Simulation summary

crystal	symmetry	system	method	result
Sc2MnGa3	P63/mmc	-	r2SCAN+SOC	Sc orbital moment for magnetization along the c axis -0.001 Bohr magnetons
VPd<sub>4</sub>Pt	P2/m, monoclinic	-	DFT-r2SCAN	magnetic moment 0.00 μ_B/atom
HfRu<sub>3</sub>Al<sub>2</sub>	P4/mmm, tetragonal	-	DFT-r2SCAN	interband imaginary permittivity ε″ at 3 eV 18; interband imaginary permittivity ε″ at 5 eV 11
CdIn<sub>2</sub>Po<sub>4</sub>	I-4, tetragonal	-	r2SCAN+rVV10	energy above the convex hull 0.0 meV/atom; cohesive energy of the solid 2.65 eV per atom; ρ 7.39 g/cm3; ΔE<sub>f</sub> with SOC -0.232 eV per atom
Ge2TeI2	R-3m	-	HSE06+D3	theoretical minimum direct band gap 1.52 eV; ρ 5.75 g/cm3; decomposition energy (negative if stable) 27 meV/atom
C<sub>9</sub>H<sub>12</sub>Cu<sub>2</sub>N<sub>8</sub>O<sub>3</sub>	P-1, triclinic	-	r2SCAN+rVV10	Cu 3d PDOS per atom integrated over occupied states 9.2; occupied Cu 3d band centre relative to the VBM -2.07 eV; C 2p PDOS per atom integrated over occupied states 2.3; occupied C 2p band centre relative to the VBM -5.28 eV; O 2p PDOS per atom integrated over occupied states 4.8; occupied O 2p band centre relative to the VBM -3.98 eV
indium(I) selenide	P-3m1, trigonal	-	r2SCAN+rVV10	ρ × λ (worst axis) 21.7 ×10⁻¹⁶ Ω m²
Ca<sub>3</sub>MoO<sub>6</sub>	R-3, rhombohedral	-	DFT-PBEsol	bulk modulus B<sub>0</sub> 115 GPa
GdAcV<sub>2</sub>O<sub>8</sub>	I-4m2, tetragonal	-	DFT-r2SCAN	hole effective mass in the ab plane 1.6 mₑ; effective hole mass along the crystallographic c axis 2.8 mₑ
Sr<sub>3</sub>AlAs<sub>3</sub>	Cmce, orthorhombic	C at the As position (C<sub>As</sub>), Wyckoff position 8f (0, 0.21, 0.4)	r2SCAN+rVV10 with HSE06 band edges	ZPL (e⁻ capture at q = 0) 1.14 eV; relaxation energy for electron capture in charge state 0 0.37 eV; average phonon energy ⟨ħω⟩ for electron trapping at a defect of charge 0 32 meV; Huang–Rhys factor (lower bound) for electron capture in the 0 charge state 11.5; classical nonradiative multiphonon (NMP) barrier for electron capture in charge state 0 0.40 eV; peak emission energy E<sub>em</sub> for electron capture at charge 0 (if radiative) 0.77 eV
LiEuGdS3	C2/m	-	DFT-r2SCAN	volume per atom 22.2 Å³/atom
Sr2LuS3	P-3m1	-	DFT-r2SCAN	ρ 5.11 g/cm3; decomposition energy (negative if stable) 36 meV/atom; cohesive energy of the solid 5.09 eV per atom; Fermi-level density of states 0.22 per eV per atom
AgAuCl<sub>2</sub>	C2/m, monoclinic	-	r2SCAN+SOC	spin splitting of the valence band 0.00 meV; valence-band linear Rashba/Dresselhaus spin-splitting coefficient 0.00 eV Å; energy separation of the spin-split conduction bands 0.00 meV; SOC-induced spin-splitting parameter α (conduction band) 0.00 eV Å
ScCoSi	Pnma, orthorhombic	-	DFT-r2SCAN	Sc 3d projected DOS at the Fermi level (states/eV per Sc atom) 0.36; Co 3d projected DOS at the Fermi level (states/eV per Co atom) 0.38; Si 3p projected DOS at the Fermi level (states/eV per Si atom) 0.17
Co<sub>8</sub>GeSi<sub>2</sub>	Immm, orthorhombic	-	PBEsol+DMFT at 600 K with a fixed double counting	magnetic-ion character at the poorer band edge in DMFT, set to 0 if gapless or if a wide band determines the gap 0.00 %
terbium phosphate	I4<sub>1</sub>/amd, tetragonal	Tb vacancy (V<sub>Tb</sub>)	r2SCAN with HSE06 band edges	number of unpaired spins in the -2 charge state (4f electrons not counted) 1; number of unpaired spins in the -3 charge state (4f electrons not counted) 0.00